Simulation summary

orthorhombic Ni2 P3 Pd4 (space group Amm2)
functional: r2SCAN meta-GGA
shear modulus: 27.8 GPa
Young's modulus: 78.8 GPa
Poisson ratio: 0.42
density: 8.87 g/cm³
hydrostatic bulk modulus: 154 GPa
universal anisotropy index: 2.2

tetragonal digallium pentatelluride (space group P4/nnc)
functional: r2SCAN+rVV10
shear modulus: 18 GPa
Young's modulus: 43 GPa

AgZnAl (space group P3m1)
functional: r2SCAN meta-GGA
shear modulus: 34.3 GPa
Young's modulus: 92.2 GPa
Poisson ratio: 0.34
density: 7.02 g/cm³
hydrostatic bulk modulus: 98.4 GPa
universal anisotropy index: 0.75

orthorhombic Cl4 Cu1 Ga1 P2 (space group Ccce)
functional: r2SCAN+rVV10
shear modulus: 7.1 GPa
Young's modulus: 18.3 GPa
Poisson ratio: 0.29
density: 2.88 g/cm³
hydrostatic bulk modulus: 14.5 GPa
universal anisotropy index: 0.89

tetragonal Al2 Co1 Fe1 Ir2 Zr2 (space group P-4m2)
functional: r2SCAN meta-GGA
shear modulus: 102 GPa
Young's modulus: 261 GPa
Poisson ratio: 0.28
density: 10.2 g/cm³
hydrostatic bulk modulus: 197 GPa
universal anisotropy index: 0.06

cubic Al4 Hf1 Sc1 (space group F-43m)
functional: r2SCAN meta-GGA
shear modulus: 96.7 GPa
Young's modulus: 225 GPa
Poisson ratio: 0.16
density: 5.25 g/cm³
hydrostatic bulk modulus: 112 GPa
universal anisotropy index: 0.02

tetragonal Hf1 Pt2 Rh1 (space group P4/mmm)
functional: r2SCAN meta-GGA
shear modulus: 121 GPa
Young's modulus: 313 GPa
Poisson ratio: 0.29
density: 17.8 g/cm³
hydrostatic bulk modulus: 250 GPa
universal anisotropy index: 0.25

SrTi2Bi2O (space group P4/mmm)
functional: r2SCAN meta-GGA
shear modulus: 28.0 GPa
Young's modulus: 73.9 GPa
Poisson ratio: 0.32
density: 7.37 g/cm³
hydrostatic bulk modulus: 66.0 GPa
universal anisotropy index: 1.1